Computed values

* SnTaS$_3$Se (P3m1, no. 156): DFT-LDA cell volume (Z = 1) 123.5 Å³